* Y3CuGeSe7 [P63], electrons: HSE06 with spin–orbit coupling Seebeck coefficient at 300 K (doping 1e+18 per cm³) -461 μV/K, Seebeck coefficient at 300 K (doping 1e+19 per cm³) -267 μV/K, Seebeck coefficient at 300 K (doping 1e+20 per cm³) -110 μV/K, Seebeck coefficient at 300 K (doping 1e+21 per cm³) -17 μV/K
* Eu3Ag2In9 [Immm]: DFT-r2SCAN nearest neighbours (In–In) 2.86 Å, nearest neighbours (Ag–In) 2.89 Å, nearest neighbours (Eu–Ag) 3.37 Å, nearest neighbours (Eu–In) 3.42 Å
* YScPt4Si2 [Amm2]: DFT-r2SCAN field gradient Vzz (Y) -3.26 ×10²¹ V/m², field gradient's asymmetry (Y) 0.44, field gradient Vzz (Sc) 1.08 ×10²¹ V/m², field gradient's asymmetry (Sc) 0.93, quadrupole coupling size (Sc) 5.76 MHz, highest NQR line (Sc) 1.12 MHz
* FrSbO(OH)4 [P-1]: DFT-r2SCAN electron mass (at 21° from [01−1]) 0.41 m_e, electron mass (at 13° from [1−1−1]) 0.46 m_e, electron mass (at 17° from [110]) 0.49 m_e